Compound, Symmetry, System, Method, Result, lab value
HfSiP, "P4/nmm, no. 129", -, DFT (r2SCAN), principal component of the electric field gradient at the hafnium site 6.16 ×10²¹ V/m²; EFG asymmetry parameter η at the Hf site 0.00; size of the Hf NMR quadrupolar coupling CQ 502 MHz; highest zero-field quadrupole resonance frequency of the Hf nuclei 108 MHz; principal component of the electric field gradient at the silicon site -4.69 ×10²¹ V/m²; EFG asymmetry parameter η at the Si site 0.00, -
Ta2Mo3, "R-3m, no. 166", -, DFT (r2SCAN), average Bader volume per Ta atom 15.5 Å^3; average Bader volume per Mo atom 17.1 Å^3, -
Tl3O(OH), "C2/m, no. 12", -, r²SCAN+rVV10, principal component of the electric field gradient at the hydrogen site 4.47 ×10²¹ V/m²; EFG asymmetry parameter η at the H site 0.03; size of the H NMR quadrupolar coupling CQ 0.309 MHz; highest zero-field quadrupole resonance frequency of the H nuclei 0.234 MHz, -
Heusler HfNi2Sn, -, -, optB86b-vdW, calculated VBM–CBM gap 0.00 eV, "band gap = 0 eV (Heusler, a metal, no gap)"
BaAuZn2Sn, "I4mm, no. 107", -, DFT (r2SCAN), modulus of rigidity (G) 25.5 GPa; E 66.9 GPa; Poisson's coefficient ν 0.31; calculated density 8.04 g/cm^3; K 59.1 GPa; universal anisotropy index (5G_V/GR + KV/KR − 6) 0.56, -
NbCoSi, "F-43m, no. 216", -, DFT (PBEsol), electron effective mass m* 0.21 m0, -
MnZnP2O7, C2, -, HISS, net spin moment 0.45 μ_B/atom, -
La4Pd3Si, "Pmm2, no. 25", "(100) surface, top layer La2Pd2, then La2PdSi", DFT (r2SCAN), vacuum work function 3.14 eV, -